First-principles data

WUB4 (space group Cmmm) / r²SCAN / largest local moment: 1.58 μ_B / μ_0M_s: 0.00 T / absolute spin polarisation at the Fermi level: 0.0 % / energy of the lowest non-ferromagnetic order relative to the ferromagnetic state: -25 meV per magnetic atom
Co2Cs5O7 (space group P21) / r2SCAN+U (remark: the magnetic order is undecided) / largest local moment: 2.87 μ_B / μ_0M_s: 0.00 T / energy of the lowest non-ferromagnetic order relative to the ferromagnetic state: -121 meV per magnetic atom
FeMnO2 (space group P-4m2) / r2SCAN+U / largest local moment: 4.02 μ_B / μ_0M_s: 0.23 T / energy of the lowest non-ferromagnetic order relative to the ferromagnetic state: -155 meV per magnetic atom
Co5F14 (space group P-1) / r2SCAN+U (remark: the magnetic order is undecided) / largest local moment: 3.09 μ_B / μ_0M_s: 0.14 T / energy of the lowest non-ferromagnetic order relative to the ferromagnetic state: -33 meV per magnetic atom
MnCu2Br6 (space group C2/m) / r2SCAN+U+rVV10 (remark: the magnetic order is undecided) / largest local moment: 4.48 μ_B / μ_0M_s: 0.16 T / absolute spin polarisation at the Fermi level: 92 % / energy of the lowest non-ferromagnetic order relative to the ferromagnetic state: 0.0 meV per magnetic atom
U3AsP3 (space group R3c) / r²SCAN / largest local moment: 1.93 μ_B / μ_0M_s: 0.47 T / absolute spin polarisation at the Fermi level: 100 % / energy of the lowest non-ferromagnetic order relative to the ferromagnetic state: 72 meV per magnetic atom
Bi6CuMn6 (space group P-62m) / r²SCAN / largest local moment: 4.12 μ_B / μ_0M_s: 0.93 T / absolute spin polarisation at the Fermi level: 13 % / energy of the lowest non-ferromagnetic order relative to the ferromagnetic state: 81 meV per magnetic atom
CrCoHTeO6 (space group Pc) / r2SCAN+U / largest local moment: 2.61 μ_B / μ_0M_s: 0.00 T / energy of the lowest non-ferromagnetic order relative to the ferromagnetic state: -13 meV per magnetic atom
neptunium diantimonide (space group Cmce) / r²SCAN / largest local moment: 3.77 μ_B / μ_0M_s: 0.00 T / absolute spin polarisation at the Fermi level: 0.0 % / energy of the lowest non-ferromagnetic order relative to the ferromagnetic state: -8 meV per magnetic atom; vs measured: ordered moment = 1.9 μB (LaSb2 type, for Np)
MnNi2F6 (space group P312) / GGA-PBE / largest local moment: 4.08 μ_B / μ_0M_s: 0.55 T / energy of the lowest non-ferromagnetic order relative to the ferromagnetic state: -99 meV per magnetic atom
CoRbCl4 (space group I41/a) / r2SCAN+U (remark: the magnetic order is undecided) / largest local moment: 2.88 μ_B / μ_0M_s: 0.00 T / energy of the lowest non-ferromagnetic order relative to the ferromagnetic state: 0.0 meV per magnetic atom
Ni7Na13O20 (space group P2/m) / r2SCAN+U (remark: the magnetic order is undecided) / largest local moment: 1.02 μ_B / μ_0M_s: 0.03 T / energy of the lowest non-ferromagnetic order relative to the ferromagnetic state: 0.0 meV per magnetic atom
LiMnRuBr6 (space group R3) / r2SCAN+U+rVV10 / largest local moment: 4.53 μ_B / μ_0M_s: 0.21 T / energy of the lowest non-ferromagnetic order relative to the ferromagnetic state: 1 meV per magnetic atom
Mn3V (space group Fm-3m) / r²SCAN / largest local moment: 3.69 μ_B / μ_0M_s: 0.15 T / absolute spin polarisation at the Fermi level: 18 %
Eu9O6N2Cl2 (space group R-3m) / GGA-PBE / largest local moment: 6.57 μ_B / absolute spin polarisation at the Fermi level: 100 % / energy of the lowest non-ferromagnetic order relative to the ferromagnetic state: 6 meV per magnetic atom
Ta4UN4 (space group I4/m) / r²SCAN / largest local moment: 1.69 μ_B / μ_0M_s: 0.00 T / absolute spin polarisation at the Fermi level: 0.0 %
Sc2Co2In (space group P4/mbm) / r²SCAN / largest local moment: 1.45 μ_B / μ_0M_s: 0.25 T / absolute spin polarisation at the Fermi level: 41 % / energy of the lowest non-ferromagnetic order relative to the ferromagnetic state: 4 meV per magnetic atom
VMnCs2F6 (space group P4/mmm) / r2SCAN+U / largest local moment: 4.29 μ_B / μ_0M_s: 0.00 T / energy of the lowest non-ferromagnetic order relative to the ferromagnetic state: -15 meV per magnetic atom
Pa4Sb3 (space group I-43d) / r²SCAN (remark: the magnetic order is undecided) / largest local moment: 1.20 μ_B / μ_0M_s: 0.00 T / absolute spin polarisation at the Fermi level: 0.0 % / energy of the lowest non-ferromagnetic order relative to the ferromagnetic state: -2 meV per magnetic atom
CrSiP2N6 (space group C2/c) / r²SCAN / largest local moment: 2.19 μ_B / μ_0M_s: 0.00 T / energy of the lowest non-ferromagnetic order relative to the ferromagnetic state: -12 meV per magnetic atom
MnNaF5 (space group C2/c) / r2SCAN+U / largest local moment: 2.43 μ_B / μ_0M_s: 0.00 T / energy of the lowest non-ferromagnetic order relative to the ferromagnetic state: -1 meV per magnetic atom
Os2ZnO6 (space group P42/mnm) / r²SCAN / largest local moment: 1.02 μ_B / μ_0M_s: 0.00 T / energy of the lowest non-ferromagnetic order relative to the ferromagnetic state: -93 meV per magnetic atom
Fe2CrO3F3 (space group R-3) / r2SCAN+U (remark: the magnetic order is undecided) / largest local moment: 4.01 μ_B
Be2IrFe3V2 (space group Pn-3m) / r²SCAN / largest local moment: 0.59 μ_B / μ_0M_s: 0.12 T / absolute spin polarisation at the Fermi level: 87 %
CoCsF4 (space group P4/mmm) / r2SCAN+U / largest local moment: 3.08 μ_B / μ_0M_s: 0.00 T / energy of the lowest non-ferromagnetic order relative to the ferromagnetic state: -128 meV per magnetic atom
SnRu4Mn2V (space group P4/mmm) / r²SCAN / largest local moment: 3.90 μ_B / μ_0M_s: 0.00 T / absolute spin polarisation at the Fermi level: 0.0 % / energy of the lowest non-ferromagnetic order relative to the ferromagnetic state: -17 meV per magnetic atom
NiRbO2 (space group C2/m) / r2SCAN+U / largest local moment: 1.09 μ_B / μ_0M_s: 0.00 T / energy of the lowest non-ferromagnetic order relative to the ferromagnetic state: -8 meV per magnetic atom
Co3Ni2O8 (space group R-3m) / r2SCAN+U / largest local moment: 1.67 μ_B / μ_0M_s: 0.09 T / energy of the lowest non-ferromagnetic order relative to the ferromagnetic state: -57 meV per magnetic atom
manganese(I) bromide (space group C2/m) / r2SCAN+U+rVV10 / largest local moment: 4.50 μ_B / μ_0M_s: 0.00 T / energy of the lowest non-ferromagnetic order relative to the ferromagnetic state: -188 meV per magnetic atom
ScLiCl3 (space group P-1) / r²SCAN (remark: the magnetic order is undecided) / largest local moment: 0.62 μ_B / μ_0M_s: 0.00 T / energy of the lowest non-ferromagnetic order relative to the ferromagnetic state: -1 meV per magnetic atom
Mn4OC3N6 (space group C2) / r²SCAN / largest local moment: 4.13 μ_B / μ_0M_s: 0.00 T / energy of the lowest non-ferromagnetic order relative to the ferromagnetic state: -136 meV per magnetic atom
nickel(III) oxide hydroxide (space group Cm) / r2SCAN+U / largest local moment: 1.01 μ_B / μ_0M_s: 0.35 T / energy of the lowest non-ferromagnetic order relative to the ferromagnetic state: 9.5 meV per magnetic atom